{"compound": "Tm3Ru", "space_group": "Pnma", "method": "r2SCAN", "absorption cross section per unit volume of a small sphere in water from 400 to 700 nm [μm²/μm³]": 14, "absorption cross section per unit volume of a small sphere in water from 700 to 1350 nm [μm²/μm³]": 5.7}
{"compound": "RbHSO₄", "space_group": "P2₁/c", "method": "r2SCAN", "V_zz(Rb) [×10²¹ V/m²]": 1.04, "EFG asymmetry parameter η at the Rb site": 0.76, "size of the Rb NMR quadrupolar coupling C_Q [MHz]": 3.36, "highest pure quadrupole resonance frequency of rubidium [MHz]": 1.84, "V_zz(H) [×10²¹ V/m²]": 2.52, "EFG asymmetry parameter η at the H site": 0.15}
{"compound": "NdBO3", "space_group": "Pnma", "method": "HSE06", "remark": "4f levels left out", "theoretical band-gap energy [eV]": 6.38}
{"compound": "SrCuNb₂O₆F", "space_group": "I4̄m2", "system": "electron transport", "method": "HSE06+SOC", "Seebeck coefficient (1e+18 cm⁻³ doping, 300 K) [uV/K]": -537, "Seebeck coefficient (1e+19 cm⁻³ doping, 300 K) [uV/K]": -340, "Seebeck coefficient (1e+20 cm⁻³ doping, 300 K) [uV/K]": -151, "Seebeck coefficient (1e+21 cm⁻³ doping, 300 K) [uV/K]": -23}
{"compound": "Al2Ga2Sb3As", "space_group": "P3m1", "method": "HSE06", "theoretical band-gap energy [eV]": 0.67}
{"compound": "SrIn₄S₇", "space_group": "Pmmn", "method": "r²SCAN+rVV10", "valence-band separation E_v1 − E_v2 [eV]": 0.00}
{"compound": "HfTa(PO₄)₃", "space_group": "R3c", "method": "HSE06", "theoretical direct gap E_g^dir [eV]": 5.54, "theoretical energy gap including spin-orbit interaction [eV]": 5.46, "theoretical minimum direct band gap with spin-orbit coupling [eV]": 5.46}
{"compound": "TaNb₂Mo₂", "space_group": "Cmcm", "method": "r2SCAN", "density of states at the Fermi level [per eV per atom]": 0.75}
{"compound": "Y₅Ru₄Cu", "space_group": "P4/mmm", "method": "r2SCAN", "mean atoms-in-molecules (AIM) basin volume for Y [Å³]": 14.8, "mean atoms-in-molecules (AIM) basin volume for Ru [Å³]": 25.2, "mean atoms-in-molecules (AIM) basin volume for Cu [Å³]": 23.3}
{"compound": "TlIn₃F₁₀", "space_group": "Pmma", "method": "r2SCAN", "In–F nearest-neighbor distance [angstrom]": 2.08, "Tl–F nearest-neighbor distance [angstrom]": 2.67}
{"compound": "La₃SbSe₂", "space_group": "Immm", "method": "r²SCAN+rVV10", "V_zz(Sb) [×10²¹ V/m²]": 0.86, "EFG asymmetry parameter η at the Sb site": 0.84, "size of the Sb NMR quadrupolar coupling C_Q [MHz]": 11.2, "highest pure quadrupole resonance frequency of antimony [MHz]": 3.05, "V_zz(Se) [×10²¹ V/m²]": -1.05, "EFG asymmetry parameter η at the Se site": 0.80}
{"compound": "YNiIn₅", "space_group": "P4/mmm", "method": "r2SCAN", "bare conduction-electron plasma energy E_p [eV]": 5.35, "lowest unscreened intraband plasma energy over electric-field directions [eV]": 4.31, "lowest plasmon energy [eV]": 12.35, "plasmonic FOM (−Re ε/Im ε) at 633 nm": 0.14, "total solar absorptance of an opaque surface [%]": 35, "fraction of daylight transmitted by a 10-nm-thick film [%]": 15}
{"compound": "Mg4PtCu2", "space_group": "R-3m", "method": "r2SCAN", "Pt 5d orbital occupancy per atom": 9.4, "band center ε_5d − E_F of occupied Pt states [eV]": -3.46, "Cu 3d orbital occupancy per atom": 9.9, "band center ε_3d − E_F of occupied Cu states [eV]": -3.08}
{"compound": "Ta₃N₅ (001) with a trigonal GeO₂ (101̄0) overlayer, fit 2", "method": "r²SCAN+rVV10", "shortest interatomic distance across the interface [angstrom]": 1.81}
{"compound": "Rb₂CaMnF₆", "space_group": "Fm3̄m", "method": "r²SCAN+U", "V/N [Å3/atom]": 16.4}
{"compound": "NaSbSe₂", "space_group": "R3̄m", "system": "+0.75% (112̄0) biaxial strain", "method": "HSE06", "wavenumber of the lowest-lying optical phonon at the Brillouin zone centre (negative if imaginary) [1/cm]": 17.18}
{"compound": "Pd₆CuAg₂", "space_group": "C2/m", "method": "r2SCAN", "imaginary dielectric function ε_2 (interband only) at 3 eV": 11, "imaginary dielectric function ε_2 (interband only) at 5 eV": 5.1}
{"compound": "RuB₂ (001) with a W₅Si₃ (110) overlayer", "method": "r²SCAN+rVV10", "ideal work of separation [J/m^2]": 4.81, "shortest interatomic distance across the interface [angstrom]": 2.22, "V_CPD [eV]": 1.10}
{"compound": "La₂Mn₂Si₂C", "space_group": "C2/m", "method": "r2SCAN", "La 5d orbital occupancy per atom": 2.2, "La 4f orbital occupancy per atom": 0.2, "band center ε_4f − E_F of occupied La states [eV]": -1.98, "Mn 3d orbital occupancy per atom": 5.7, "band center ε_3d − E_F of occupied Mn states [eV]": -2.81, "Si 3p orbital occupancy per atom": 3.1}
{"compound": "As₂Se₃ (010) on a MgGeAs₂ (001) substrate", "method": "r²SCAN+rVV10 with HSE06 band edges", "band offset VBM(As₂Se₃) − VBM(MgGeAs₂) [eV]": -0.132, "band offset CBM(As₂Se₃) − CBM(MgGeAs₂) [eV]": 0.319}
{"compound": "Sr2Mg7", "space_group": "R-3m", "method": "r2SCAN", "width of the photon-energy range with hyperbolic dispersion [eV]": 0.00, "average interband ε₂ between 800 and 2500 nm": 39}
{"compound": "Ba₂UBe₂P₄", "space_group": "C2/m", "method": "r2SCAN", "net magnetic moment μ [Bohr magnetons per atom]": 0.22}
{"compound": "C₇H₇ClCuN", "space_group": "P2₁/c", "method": "r²SCAN+rVV10", "conduction-band effective mass [m0]": 9.80}
{"compound": "NiRu₄P₃", "space_group": "P6₃mc", "method": "r2SCAN", "V_zz(Ni) [×10²¹ V/m²]": 1.65, "EFG asymmetry parameter η at the Ni site": 0.00, "size of the Ni NMR quadrupolar coupling C_Q [MHz]": 6.46, "highest pure quadrupole resonance frequency of nickel [MHz]": 3.23}
{"compound": "Ce₂ReC₂", "space_group": "Pnma", "method": "r2SCAN", "net magnetic moment μ [Bohr magnetons per atom]": 0.00}
{"compound": "(0 0 1) CaB₄ surface", "space_group": "P4/mbm", "method": "r²SCAN+rVV10", "specific surface energy [J/m^2]": 2.50}
{"compound": "Mn₃Sn₂Se₂", "space_group": "R3̄m", "method": "SevenNet-l3i5 (machine-learned potential)", "V/N [Å3/atom]": 18.0}
{"compound": "Zr₄NbRu₅", "space_group": "P4/mmm", "method": "r2SCAN", "bulk modulus K [GPa]": 202}
{"compound": "Hg4Se3S", "space_group": "Pmn21", "method": "r²SCAN+rVV10", "V/N [Å3/atom]": 28.1}
{"compound": "RaZn₂P₂", "space_group": "I4/mmm", "method": "r2SCAN", "theoretical minimum direct band gap with spin-orbit coupling [eV]": 0.70}
{"compound": "MgAl2SiP4", "space_group": "Pmc21", "method": "r2SCAN", "E_hull (compound itself excluded from the hull) [meV per atom]": 8}
{"compound": "thenardite-type Ag₂SO₄", "method": "r2SCAN", "constant-volume specific heat capacity at 298 K [J/(g K)]": 0.408}